Calculated properties

r²SCAN with HSE06 band edges gives a missing Fe atom in FeSbSe in P2_1/c a no. of unpaired e⁻ (charge +1) of 1.
hybrid DFT (HSE06) predicts that Cs3ScTe6U2 in C2/m has a calculated smallest direct gap of 1.19 eV.
hybrid DFT (HSE06) gives Mg on In's site in Ag2InGaSe4 in I-4 an acceptor ionization energy (0/1−) of 0.05 eV and an E_CBM - E(0/1−) of 1.13 eV.
DFT (r2SCAN) gives the S-H pair (S_O–H_i) in m-HfO2 (remark: S_O–H_i(+7) is lower with its parts further apart; S_O–H_i(+7) may not be converged; S_O–H_i(+5) may not be converged; a level of S_O–H_i may be missing) an E(7+/5+) - E_VBM of 0.05 eV.
DFT (r2SCAN) gives H7LaMg2 in P4_12_12 an αh of 1.61, an Eb (hole polaron) of 209 meV and an average ħω_LO of 127 meV.
DFT (r2SCAN) predicts that Ga2LaNi2 in P4/nmm has a hyperbolic window width of 0.00 eV and an interband ε2 averaged over 800–2500 nm of 41.
DFT (r2SCAN) gives Na2O5Si2 in P2_1/c (remark: without LO-TO splitting) a highest-frequency Γ mode without LO–TO splitting of 1143 cm^-1.
DFT (r2SCAN) predicts that YAgTe2O8 in I-4 (at 300 K) has a frequency at which the normalised accumulated lattice thermal conductivity reaches 50% of 50 cm^-1 and a frequency at which the normalised accumulated lattice thermal conductivity reaches 90% of 206 cm^-1.
DFT (r2SCAN) predicts that Cu3Ga4La2Zn in P-4m2 has an unscreened plasma energy of the conduction electrons of 4.89 eV, a lowest principal unscreened plasma frequency of 4.21 eV, a lowest plasmon energy ħω_pl of 13.30 eV, a plasmonic figure of merit −ε′/ε″ at 633 nm of 0.22, a solar absorptance of an opaque sample of 38 % and a visible light transmittance of a 10 nm film of 30 %.
r²SCAN+rVV10 with HSE06 band edges gives Cl on S's site in Ge2P2S6 in Pc (site 2a at 0.48 0.45 0.28) an E(1+/1−) - E_VBM of 1.31 eV and an E_CBM - E(1+/1−) of 1.58 eV.
HSEsol predicts that the (010) surface of BaCu2Te2 in Pnma (4.4 Å film) has a calculated lowest direct band-gap energy E_dir of 2.108 eV.
r²SCAN+rVV10 gives the (100) facet of rock-salt HgTe (top layer HgTe, then HgTe) a work function of 5.0 eV. Experiment gives HgTe (F-43m) a work function of 5.9 eV.